DFT results

crystal; symmetry; case; theory; proportion of lattice thermal conductivity due to interband phonon tunnelling at 300 K (Boltzmann transport, machine-learned interatomic potential) [%]; 4ph share of the total scattering rate of heat-carrying phonons at 300 K (phonon BTE with an ML potential) [%]; phonon MFP at 50% of cumulative κL at 300 K from the Boltzmann transport equation with an MLIP [nm]; κ_lat (a axis, 300 K, MLIP-BTE) [W m-1 K-1]; lattice contribution to the thermal conductivity along b at 300 K (Boltzmann transport, ML interatomic potential) [W m-1 K-1]; κL,c(300 K) from MLIP + phonon BTE [W m-1 K-1]
Cu3TaTe3Se; R3m; temperature: 300; Boltzmann equation in PET-MAD, on a structure that the potential relaxed and DFT didn't; 1.12; 10.7; 121.3; 5.07; 5.07; 5.64
ZnNa6O4; P63mc, no. 186; temperature: 300; Boltzmann equation in PET-MAD, on a structure that the potential relaxed and DFT didn't; 25.00; 11.0; 17.8; 2.44; 2.44; 2.82
MnBa2O3; C2/c, no. 15; temperature: 300; Boltzmann equation in PET-OMat, on a structure that the potential relaxed and DFT didn't; 30.00; 9.0; 16.0; 1.23; 1.13; 1.43
Cs4Hg3Zn3Si2Se12; C2/c; temperature: 300; Boltzmann equation in PET-MAD, on a structure that the potential relaxed and DFT didn't; 40.35; 14.7; 15.5; 0.35; 0.38; 0.27
CsK6NaPb2Ge6; Pa-3; temperature: 300; Boltzmann equation in PET-MAD, on a structure that the potential relaxed and DFT didn't; 45.22; 8.0; 10.8; 0.22; 0.22; 0.22